Computed values

monoclinic VCrAl4 (#5) by r²SCAN -> shear modulus 65 GPa, Young's modulus 160 GPa
orthorhombic MgRuPtSn (#47) by r²SCAN -> shear modulus 74.7 GPa, Young's modulus 195 GPa, Poisson ratio 0.30, density 11.4 g/cm³, hydrostatic bulk modulus 166 GPa
hexagonal Ca2PdCuP2 (#187) by r²SCAN -> shear modulus 44.8 GPa, Young's modulus 114 GPa, Poisson ratio 0.27, density 4.50 g/cm³, hydrostatic bulk modulus 79.0 GPa, universal anisotropy index 0.38
tetragonal Mn2Ga5 (#127) by r²SCAN -> shear modulus 60.4 GPa, Young's modulus 147 GPa, Poisson ratio 0.21, density 7.32 g/cm³, hydrostatic bulk modulus 85.4 GPa, universal anisotropy index 0.21
TiCo6Sn6 (P6/mmm) by r²SCAN -> shear modulus 66.8 GPa, Young's modulus 171 GPa, Poisson ratio 0.28, density 8.90 g/cm³, hydrostatic bulk modulus 130 GPa, universal anisotropy index 0.26
orthorhombic Sr2Pd5Ga4 (#69) by r²SCAN -> shear modulus 35.1 GPa, Young's modulus 92.9 GPa, Poisson ratio 0.32, density 7.55 g/cm³, hydrostatic bulk modulus 84.1 GPa, universal anisotropy index 0.50
hexagonal La5Pb3I (#193) by r²SCAN -> shear modulus 28.8 GPa, Young's modulus 72.4 GPa, Poisson ratio 0.26, density 7.89 g/cm³, hydrostatic bulk modulus 48.6 GPa, universal anisotropy index 0.13
rhombohedral DyZrN2 (#166) by r²SCAN -> shear modulus 159 GPa, Young's modulus 384 GPa
hexagonal Ti2IrAl3 (#194) by r²SCAN -> shear modulus 93.0 GPa, Young's modulus 232 GPa, Poisson ratio 0.25, density 6.59 g/cm³, hydrostatic bulk modulus 151 GPa, universal anisotropy index 0.06
monoclinic Ti2TeSe3 (#6) by r2SCAN+rVV10 -> shear modulus 22.0 GPa, Young's modulus 54.1 GPa, Poisson ratio 0.23, density 5.40 g/cm³, hydrostatic bulk modulus 28.4 GPa, universal anisotropy index 2.2
cubic MgNi2Sb (#225) by r²SCAN -> shear modulus 45.9 GPa, Young's modulus 123 GPa, Poisson ratio 0.34, density 7.67 g/cm³, hydrostatic bulk modulus 128 GPa, universal anisotropy index 2.2
tetragonal Sr2Rh4ZnSb3 (#115) by r²SCAN -> shear modulus 28.4 GPa, Young's modulus 78.1 GPa, Poisson ratio 0.38, density 7.99 g/cm³, hydrostatic bulk modulus 104 GPa, universal anisotropy index 0.87